Simulation summary

[r²SCAN] Li3AlMo2O6(AsO4)2 [P-1, #2], at a temperature of 300 K: lattice thermal conductivity κL of an individual 100 nm crystallite along the a axis = 1.9 W m⁻¹ K⁻¹, phonon thermal conductivity in the b direction inside one 100 nm grain = 2.0 W m⁻¹ K⁻¹, κL along c in a single 100 nm grain = 1.5 W m⁻¹ K⁻¹
[r²SCAN] MgMoO4 [Cmcm, #63], at a temperature of 300 K: lattice thermal conductivity κL of an individual 100 nm crystallite along the a axis = 6.9 W m⁻¹ K⁻¹, phonon thermal conductivity in the b direction inside one 100 nm grain = 5.1 W m⁻¹ K⁻¹, κL along c in a single 100 nm grain = 5.1 W m⁻¹ K⁻¹
[r²SCAN] Ba2SnS3F2 [Pnma, #62], at a temperature of 300 K: lattice thermal conductivity κL of an individual 100 nm crystallite along the a axis = 2.1 W m⁻¹ K⁻¹, phonon thermal conductivity in the b direction inside one 100 nm grain = 1.4 W m⁻¹ K⁻¹, κL along c in a single 100 nm grain = 1.4 W m⁻¹ K⁻¹
[r²SCAN] ScNbNi2Sn2 [R3m], at 300 K: lattice thermal conductivity κL of an individual 100 nm crystallite along the a axis = 7.2 W m⁻¹ K⁻¹, phonon thermal conductivity in the b direction inside one 100 nm grain = 7.2 W m⁻¹ K⁻¹, κL along c in a single 100 nm grain = 6.0 W m⁻¹ K⁻¹
[r2SCAN+U] Ca2NiPtO6 [P21/c], at 300 K (remark: metallic, and in good metals electrons carry most of the heat; the lattice part leaves out scattering by electrons, so may be too high): lattice thermal conductivity κL of an individual 100 nm crystallite along the a axis = 2.7 W m⁻¹ K⁻¹, phonon thermal conductivity in the b direction inside one 100 nm grain = 3.1 W m⁻¹ K⁻¹, κL along c in a single 100 nm grain = 3.0 W m⁻¹ K⁻¹
[r2SCAN+U] ZnNiPt2O6 [Cmmm, #65], at a temperature of 300 K: lattice thermal conductivity κL of an individual 100 nm crystallite along the a axis = 9.7 W m⁻¹ K⁻¹, phonon thermal conductivity in the b direction inside one 100 nm grain = 8.1 W m⁻¹ K⁻¹, κL along c in a single 100 nm grain = 18 W m⁻¹ K⁻¹
[r²SCAN] TlCuHfSe3 [Cmcm, #63], at a temperature of 300 K: lattice thermal conductivity κL of an individual 100 nm crystallite along the a axis = 1.2 W m⁻¹ K⁻¹, phonon thermal conductivity in the b direction inside one 100 nm grain = 0.25 W m⁻¹ K⁻¹, κL along c in a single 100 nm grain = 0.97 W m⁻¹ K⁻¹
[r2SCAN+rVV10] MgSnAsP [I2_12_12_1, #24], at a temperature of 300 K: lattice thermal conductivity κL of an individual 100 nm crystallite along the a axis = 5.1 W m⁻¹ K⁻¹, phonon thermal conductivity in the b direction inside one 100 nm grain = 5.0 W m⁻¹ K⁻¹, κL along c in a single 100 nm grain = 4.8 W m⁻¹ K⁻¹
[r²SCAN] PtCrSnO6 [P42nm], at 300 K: lattice thermal conductivity κL of an individual 100 nm crystallite along the a axis = 12 W m⁻¹ K⁻¹, phonon thermal conductivity in the b direction inside one 100 nm grain = 12 W m⁻¹ K⁻¹, κL along c in a single 100 nm grain = 11 W m⁻¹ K⁻¹
[r²SCAN] Hf2N2Se [P-3m1, #164], at a temperature of 300 K: lattice thermal conductivity κL of an individual 100 nm crystallite along the a axis = 13 W m⁻¹ K⁻¹, phonon thermal conductivity in the b direction inside one 100 nm grain = 13 W m⁻¹ K⁻¹, κL along c in a single 100 nm grain = 5.2 W m⁻¹ K⁻¹
[r2SCAN+rVV10] CsRbWS4 [P2_1/m, #11], at a temperature of 300 K: lattice thermal conductivity κL of an individual 100 nm crystallite along the a axis = 0.38 W m⁻¹ K⁻¹, phonon thermal conductivity in the b direction inside one 100 nm grain = 0.56 W m⁻¹ K⁻¹, κL along c in a single 100 nm grain = 0.36 W m⁻¹ K⁻¹
[r²SCAN] BaLaZrN3 [P2_1/m, #11], at a temperature of 300 K: lattice thermal conductivity κL of an individual 100 nm crystallite along the a axis = 3.0 W m⁻¹ K⁻¹, phonon thermal conductivity in the b direction inside one 100 nm grain = 3.5 W m⁻¹ K⁻¹, κL along c in a single 100 nm grain = 2.5 W m⁻¹ K⁻¹
[r²SCAN] EuZnAsF [P4/nmm, #129], at a temperature of 300 K: lattice thermal conductivity κL of an individual 100 nm crystallite along the a axis = 3.2 W m⁻¹ K⁻¹, phonon thermal conductivity in the b direction inside one 100 nm grain = 3.2 W m⁻¹ K⁻¹, κL along c in a single 100 nm grain = 1.8 W m⁻¹ K⁻¹
[r2SCAN+U] MnSc2TeO8 [Cmmm, #65], at a temperature of 600 K: lattice thermal conductivity κL of an individual 100 nm crystallite along the a axis = 6.9 W m⁻¹ K⁻¹, phonon thermal conductivity in the b direction inside one 100 nm grain = 4.9 W m⁻¹ K⁻¹, κL along c in a single 100 nm grain = 9.8 W m⁻¹ K⁻¹
[r2SCAN+U] AlVSbO6 [P4_2nm, #102], at a temperature of 300 K: lattice thermal conductivity κL of an individual 100 nm crystallite along the a axis = 11 W m⁻¹ K⁻¹, phonon thermal conductivity in the b direction inside one 100 nm grain = 11 W m⁻¹ K⁻¹, κL along c in a single 100 nm grain = 11 W m⁻¹ K⁻¹
[r²SCAN] La3AlCrS7 [P21], at 600 K: lattice thermal conductivity κL of an individual 100 nm crystallite along the a axis = 0.54 W m⁻¹ K⁻¹, phonon thermal conductivity in the b direction inside one 100 nm grain = 0.69 W m⁻¹ K⁻¹, κL along c in a single 100 nm grain = 0.56 W m⁻¹ K⁻¹
[r²SCAN] Ca2RhSnO6 [P2_1/c, #14], at a temperature of 300 K: lattice thermal conductivity κL of an individual 100 nm crystallite along the a axis = 4.9 W m⁻¹ K⁻¹, phonon thermal conductivity in the b direction inside one 100 nm grain = 5.1 W m⁻¹ K⁻¹, κL along c in a single 100 nm grain = 4.7 W m⁻¹ K⁻¹
[r²SCAN] RbLaF4 [Pnma], at 300 K: lattice thermal conductivity κL of an individual 100 nm crystallite along the a axis = 1.6 W m⁻¹ K⁻¹, phonon thermal conductivity in the b direction inside one 100 nm grain = 2.4 W m⁻¹ K⁻¹, κL along c in a single 100 nm grain = 1.1 W m⁻¹ K⁻¹
[r²SCAN] AgPdRhO4 [Imma, #74], at a temperature of 300 K: lattice thermal conductivity κL of an individual 100 nm crystallite along the a axis = 5.1 W m⁻¹ K⁻¹, phonon thermal conductivity in the b direction inside one 100 nm grain = 4.6 W m⁻¹ K⁻¹, κL along c in a single 100 nm grain = 4.9 W m⁻¹ K⁻¹
[r2SCAN+U] double perovskite Ca2CrTaO6, at a temperature of 600 K: lattice thermal conductivity κL of an individual 100 nm crystallite along the a axis = 2.9 W m⁻¹ K⁻¹, phonon thermal conductivity in the b direction inside one 100 nm grain = 2.8 W m⁻¹ K⁻¹, κL along c in a single 100 nm grain = 2.9 W m⁻¹ K⁻¹
[r²SCAN] Ba4La2RuSbO12 [C2/m], at 300 K: lattice thermal conductivity κL of an individual 100 nm crystallite along the a axis = 1.4 W m⁻¹ K⁻¹, phonon thermal conductivity in the b direction inside one 100 nm grain = 1.4 W m⁻¹ K⁻¹, κL along c in a single 100 nm grain = 1.3 W m⁻¹ K⁻¹
[r²SCAN] wollastonite (CaSiO3) [P-1, #2], at a temperature of 600 K: lattice thermal conductivity κL of an individual 100 nm crystallite along the a axis = 2.0 W m⁻¹ K⁻¹, phonon thermal conductivity in the b direction inside one 100 nm grain = 3.1 W m⁻¹ K⁻¹, κL along c in a single 100 nm grain = 1.9 W m⁻¹ K⁻¹
[r2SCAN+rVV10] NiGeSe3 [C2/m, #12], at a temperature of 300 K: lattice thermal conductivity κL of an individual 100 nm crystallite along the a axis = 0.65 W m⁻¹ K⁻¹, phonon thermal conductivity in the b direction inside one 100 nm grain = 15 W m⁻¹ K⁻¹, κL along c in a single 100 nm grain = 0.69 W m⁻¹ K⁻¹
[r²SCAN] Pr3AsS5Cl2 [Cc], at 300 K: lattice thermal conductivity κL of an individual 100 nm crystallite along the a axis = 0.67 W m⁻¹ K⁻¹, phonon thermal conductivity in the b direction inside one 100 nm grain = 0.79 W m⁻¹ K⁻¹, κL along c in a single 100 nm grain = 1.0 W m⁻¹ K⁻¹
[r²SCAN] BaBiBO4 [P2_1/m, #11], at a temperature of 600 K: lattice thermal conductivity κL of an individual 100 nm crystallite along the a axis = 0.68 W m⁻¹ K⁻¹, phonon thermal conductivity in the b direction inside one 100 nm grain = 1.7 W m⁻¹ K⁻¹, κL along c in a single 100 nm grain = 1.1 W m⁻¹ K⁻¹
[r²SCAN] FeGa [R-3m, #166], at a temperature of 600 K (remark: metallic, and in good metals electrons carry most of the heat; the lattice part leaves out scattering by electrons, so may be too high): lattice thermal conductivity κL of an individual 100 nm crystallite along the a axis = 1.2 W m⁻¹ K⁻¹, phonon thermal conductivity in the b direction inside one 100 nm grain = 1.2 W m⁻¹ K⁻¹, κL along c in a single 100 nm grain = 1.5 W m⁻¹ K⁻¹
[r2SCAN+U] MgVO2 [R-3m, #166], at a temperature of 600 K: lattice thermal conductivity κL of an individual 100 nm crystallite along the a axis = 10 W m⁻¹ K⁻¹, phonon thermal conductivity in the b direction inside one 100 nm grain = 10 W m⁻¹ K⁻¹, κL along c in a single 100 nm grain = 8.9 W m⁻¹ K⁻¹
[r2SCAN+rVV10] MgSiS3 [P2_1/m, #11], at a temperature of 300 K: lattice thermal conductivity κL of an individual 100 nm crystallite along the a axis = 3.0 W m⁻¹ K⁻¹, phonon thermal conductivity in the b direction inside one 100 nm grain = 8.8 W m⁻¹ K⁻¹, κL along c in a single 100 nm grain = 0.71 W m⁻¹ K⁻¹
[r²SCAN] Sr3Al2P4 [C2/c], at 600 K: lattice thermal conductivity κL of an individual 100 nm crystallite along the a axis = 1.0 W m⁻¹ K⁻¹, phonon thermal conductivity in the b direction inside one 100 nm grain = 1.1 W m⁻¹ K⁻¹, κL along c in a single 100 nm grain = 0.94 W m⁻¹ K⁻¹
[r²SCAN] PdAuTeO6 [C2/c, #15], at a temperature of 600 K: lattice thermal conductivity κL of an individual 100 nm crystallite along the a axis = 4.6 W m⁻¹ K⁻¹, phonon thermal conductivity in the b direction inside one 100 nm grain = 4.6 W m⁻¹ K⁻¹, κL along c in a single 100 nm grain = 2.1 W m⁻¹ K⁻¹
[r²SCAN] LaY3S6 [P2_1/m, #11], at a temperature of 300 K: lattice thermal conductivity κL of an individual 100 nm crystallite along the a axis = 1.6 W m⁻¹ K⁻¹, phonon thermal conductivity in the b direction inside one 100 nm grain = 3.3 W m⁻¹ K⁻¹, κL along c in a single 100 nm grain = 2.1 W m⁻¹ K⁻¹
[r²SCAN] MgZnPdF6 [P-31c, #163], at a temperature of 300 K: lattice thermal conductivity κL of an individual 100 nm crystallite along the a axis = 4.7 W m⁻¹ K⁻¹, phonon thermal conductivity in the b direction inside one 100 nm grain = 4.7 W m⁻¹ K⁻¹, κL along c in a single 100 nm grain = 4.0 W m⁻¹ K⁻¹